DFT results

monoclinic Pt2 S6 Sb1 (space group C2/m), 121Sb nuclear gamma resonance (NGR) spectrum by r2SCAN+rVV10 -> δ_IS (Sb, rel. to InSb) -3.97 mm/s, electric quadrupole interaction parameter eQV_zz for antimony -3.53 mm/s, electric field gradient V_zz at Sb 8.04 ×10²¹ V/m², EFG asymmetry parameter η at the Sb site 0.19
monoclinic La1 P2 Sb1 (space group Cm), 121Sb nuclear gamma resonance (NGR) spectrum by r2SCAN -> δ_IS (Sb, rel. to InSb) -1.85 mm/s, electric quadrupole interaction parameter eQV_zz for antimony 9.94 mm/s, electric field gradient V_zz at Sb -22.7 ×10²¹ V/m², EFG asymmetry parameter η at the Sb site 0.41
tetragonal Ni2 Sb1 Y5 (space group I4/mcm), 121Sb nuclear gamma resonance (NGR) spectrum by r2SCAN -> δ_IS (Sb, rel. to InSb) 1.78 mm/s, electric quadrupole interaction parameter eQV_zz for antimony -0.37 mm/s, electric field gradient V_zz at Sb 0.85 ×10²¹ V/m², EFG asymmetry parameter η at the Sb site 0.00
monoclinic Au3 Sb2 Sn2 (space group C2/m), 121Sb nuclear gamma resonance (NGR) spectrum by r2SCAN+rVV10 -> δ_IS (Sb, rel. to InSb) -1.69 mm/s, electric quadrupole interaction parameter eQV_zz for antimony -4.25 mm/s, electric field gradient V_zz at Sb 9.70 ×10²¹ V/m², EFG asymmetry parameter η at the Sb site 0.49
monoclinic Pd5 Sb2 Se2 (space group C2/m), 121Sb nuclear gamma resonance (NGR) spectrum by r2SCAN -> δ_IS (Sb, rel. to InSb) -0.51 mm/s, electric quadrupole interaction parameter eQV_zz for antimony 2.62 mm/s, electric field gradient V_zz at Sb -5.98 ×10²¹ V/m², EFG asymmetry parameter η at the Sb site 0.88
trigonal Ca1 Cd2 Sb2 (space group P-3m1), 121Sb nuclear gamma resonance (NGR) spectrum by r2SCAN+rVV10 -> δ_IS (Sb, rel. to InSb) 0.94 mm/s
orthorhombic Mn1 Sb1 Sn2 Te5 (space group Cmc21), 121Sb nuclear gamma resonance (NGR) spectrum by r2SCAN+rVV10 -> δ_IS (Sb, rel. to InSb) -5.06 mm/s, electric quadrupole interaction parameter eQV_zz for antimony 6.09 mm/s, electric field gradient V_zz at Sb -13.9 ×10²¹ V/m², EFG asymmetry parameter η at the Sb site 0.05
monoclinic P2 Sb1 (space group C2/m), 121Sb nuclear gamma resonance (NGR) spectrum by r2SCAN+rVV10 -> δ_IS (Sb, rel. to InSb) -3.11 mm/s, electric quadrupole interaction parameter eQV_zz for antimony 5.52 mm/s, electric field gradient V_zz at Sb -12.6 ×10²¹ V/m², EFG asymmetry parameter η at the Sb site 0.03